Computed values

Hg11Te9 (space group P3m1, no. 156) by DFT-r2SCAN -> density 7.94 g/cm³, energy above competing phases 23 meV/atom, cohesive energy 1.43 eV/atom, states at Fermi level 0.066 per eV per atom
cubic strontium fluoride (space group Fm-3m, no. 225) by SCAN -> electron effective mass 0.52 electron masses
MgNiPt2 (space group I4/mmm, no. 139) by DFT-PBE -> largest atomic moment 0.80 μB, magnetisation 0.22 T, size of the spin polarisation at Fermi level 70 %, lead of parallel spins over the best other order 1 meV per magnetic atom
Li2Cu3Zn (space group P-3m1, no. 164) by DFT-r2SCAN -> density 6.14 g/cm³, energy above competing phases 80 meV/atom, cohesive energy 2.74 eV/atom, states at Fermi level 0.28 per eV per atom
antifluorite rubidium oxide by DFT-PBE (remark: without LO-TO splitting) -> highest zone-center phonon 154 cm⁻¹
RbO(010) (space group Immm, no. 71), thickness t = 11.9 Å by HSE06@PBE -> calculated smallest direct gap 2.679 eV
RbCoCrCl6 (space group Cm, no. 8) by r²SCAN+U -> largest atomic moment 2.83 μB, magnetisation 0.32 T, lead of parallel spins over the best other order 13 meV per magnetic atom
NaIn (space group Fd-3m, no. 227) by DFT-PBEsol -> density of states within about 0.2 eV of the Fermi level 0.233 states/eV per atom, mean Fermi velocity 7.466 10⁵ m/s, shear modulus (Hill average) 13.14 GPa, Young's modulus (Hill average) 33.77 GPa, elastic constant C11 34.60 GPa, elastic constant C12 21.91 GPa
NaAl6Ge (space group Cmcm, no. 63) by r²SCAN+rVV10 -> formation energy -0.06 eV per atom
Cs2SrI2Cl2 (space group I4/mmm, no. 139) by r²SCAN+rVV10 -> volume 43.2 Å³ per atom
potassium sulfate (space group Pnma, no. 62) by r²SCAN+rVV10 -> density 2.77 g/cm³, energy above competing phases -211 meV/atom, cohesive energy 4.43 eV/atom; vs expt.: density = 2.6574 g/cm³ (303 K, small crystals)
EuV2As2 (space group I4/mmm, no. 139) by DFT-PBE -> largest atomic moment 6.73 μB, magnetisation 0.83 T, size of the spin polarisation at Fermi level 31 %, lead of parallel spins over the best other order 7 meV per magnetic atom
B7O9F3 (space group R3, no. 146) by DFT-PBE -> density 0.91 g/cm³, energy above competing phases -2 meV/atom, cohesive energy 6.43 eV/atom
B2 MgY (space group Pm-3m), +1.6% uniaxial strain along [110] by DFT-PBE -> density of states within about 0.2 eV of the Fermi level 1.237 states/eV per atom, mean Fermi velocity 2.890 10⁵ m/s
SiGe (space group P-6m2, no. 187), (10-10) plane strained biaxially by -2.4% by DFT-r2SCAN -> lattice constant c 6.296 Å, density 4.077 g/cm³, mean distance to the nearest neighbour 2.344 Å, shortest distance from Si to its first shell of neighbours 2.324 Å, longest distance from Si to its first shell of neighbours 2.385 Å, strain normal to the (10-10) plane 1.057 %
Sc2NiB6 (space group Cmmm, no. 65) by DFT-PBE -> volume 9.2 Å³ per atom
ThSeS (space group Pnma, no. 62) by DFT-HSE06 -> calculated band gap 1.16 eV
LuIn3 (space group Pm-3m, no. 221) by DFT-PBEsol (remark: doubtful) -> mean Fermi velocity 7.280 10⁵ m/s
La2Be4O7 (space group P312, no. 149) by DFT-r2SCAN -> density 4.71 g/cm³, energy above competing phases 102 meV/atom, cohesive energy 6.45 eV/atom
HfWC (space group P3m1, no. 156) by DFT-r2SCAN (remark: doubtful) -> phonon-limited resistivity at 300 K 90.3 μΩ cm
Mg7HgTa4O18 (space group P3, no. 143) by DFT-r2SCAN -> calculated least direct gap 3.16 eV
NaN3 (space group R-3m), +0.8% biaxial strain in the (0001) plane by HSE06@PBE -> calculated band gap 5.32 eV
CeIrAl (space group Pnma, no. 62) by DFT-r2SCAN (remark: the magnetic order is undecided) -> largest atomic moment 0.56 μB, magnetisation 0.00 T, size of the spin polarisation at Fermi level 0.0 %, lead of parallel spins over the best other order -1 meV per magnetic atom
Ca3BiH4 (space group P4/mmm, no. 123) by DFT-r2SCAN -> density 4.02 g/cm³, cohesive energy 2.99 eV/atom, states at Fermi level 0.08 per eV per atom